First-principles data

1. ZrTa2C3 (space group I4/mmm): r²SCAN conventional cell volume 140.1 Å³, number of atoms in the cell 12
2. tetragonal CsPb2Cl5 (space group I4/mcm): GGA-PBE conventional cell volume 1051 Å³, number of atoms in the cell 32
3. K2NpF6 (space group Immm): r²SCAN+U conventional cell volume (Z = 2) 305.1 Å³
4. B2 CuPd: revPBE conventional cell volume 27.96 Å³, number of formula units Z 1
5. cuprite Cu2O: PBE+D3(BJ) conventional cell volume (6 atoms) 78.77 Å³
6. ZrTiCoIr (space group F-43m): r²SCAN conventional cell volume 253.6 Å³, number of formula units Z 4
7. Y2Pt8Sb (space group Amm2): r²SCAN conventional cell volume (22 atoms) 423.3 Å³
8. Ba3AsP2 (space group P-62m): r²SCAN+rVV10 conventional cell volume 408.6 Å³, number of atoms in the cell 12
9. K2DyReO6 (space group Fm-3m): PBE0 conventional cell volume 558.4 Å³, number of atoms in the cell 40
10. ZrWVC3 (space group P3m1): PET-OMAD-S (machine-learned potential) conventional cell volume 62.75 Å³, number of formula units Z 1
11. Mn3HgTe4 (space group P1): HSE12s conventional cell volume 269.6 Å³, number of formula units Z 1
12. SrCa(O2)2 (space group C2): r²SCAN+rVV10 conventional cell volume 163.8 Å³, number of formula units Z 2
13. Na2Sn2S3 (space group C2/m): r²SCAN+rVV10 conventional cell volume 359.5 Å³, number of formula units Z 2
14. GaS (space group P-6m2): CHGNet 0.3.0+D3(BJ) (machine-learned potential) conventional cell volume (Z = 4) 165.5 Å³
15. CuGaS2 (space group R-3m): r²SCAN conventional cell volume (hexagonal axes) 231.0 Å³, number of formula units Z 3
16. KVF5 (space group Pmc2_1): PBE+U conventional cell volume (28 atoms) 445.2 Å³, volume per atom 15.90 Å³
17. Mn5AgAs2 (space group Pmmn): r²SCAN+rVV10 conventional cell volume 1247 Å³, number of formula units Z 10, volume per atom 15.59 Å³
18. Tl2TiO5 (space group Pnma): r²SCAN+U+rVV10 conventional cell volume 425.0 Å³, number of atoms in the cell 32, volume per atom 13.28 Å³
19. FeCoF4 (space group Cmmm): revPBE conventional cell volume (12 atoms) 152.3 Å³
20. Zr4Pd4Cu4Ga2AlIn (space group I-42m): r²SCAN conventional cell volume 514.9 Å³, number of formula units Z 2
21. ordered KAg4Te1.5Se1.5 (space group Pmm2): GGA-PBEsol conventional cell volume (16 atoms) 391.0 Å³, volume per atom 24.44 Å³
22. WRu2Ir (space group Ama2): GGA-PBEsol conventional cell volume (Z = 4) 223.8 Å³
23. KNa2Sc3Se6 (space group Cm): DFT-LDA conventional cell volume (24 atoms) 552.6 Å³, volume per atom 23.02 Å³
24. AuGaAl (space group F-43m): r²SCAN conventional cell volume (Z = 4) 219.2 Å³